compound  method  remark  result
junction between β-Ga1.75Al0.25O3 and β-Ga0.75Al1.25O3 on a (010) β-Al0.75In0.25GaO3 substrate  a dielectric-dependent hybrid+SOC  this method failed a lab check: barrier for holes  hole barrier from the first layer into the second 0.116 eV
In0.125Al0.875N/Al0.5625Ga0.4375N on GaN(0001)  HSE06+SOC  this method failed a lab check: barrier for holes  hole barrier from the first layer into the second -0.127 eV
Al0.5625Ga0.4375As0.1875Sb0.8125/CdS0.375Se0.5Te0.125 on GaSb(110)  HSE06+SOC  -  hole barrier from the first layer into the second 1.230 eV; computed first layer's gap 1.178 eV; computed second layer's gap 1.361 eV
Al0.3125Ga0.6875N/Al0.5625Ga0.4375N on GaN(0001)  HSE06+SOC  this method failed a lab check: barrier for holes  hole barrier from the first layer into the second 0.109 eV
YAl0.25In0.75O3/PbHfO3 on BaHf0.5Ge0.5O3(001)  a dielectric-dependent hybrid+SOC  -  hole barrier from the first layer into the second -0.783 eV; computed first layer's gap 5.138 eV; computed second layer's gap 3.460 eV
junction between NaSb0.25Nb0.75O3 and Ag0.5K0.5NbO3 on a (001) Ag0.5K0.5NbO3 substrate  a dielectric-dependent hybrid+SOC  -  hole barrier from the first layer into the second -0.428 eV; computed first layer's gap 3.437 eV; computed second layer's gap 2.731 eV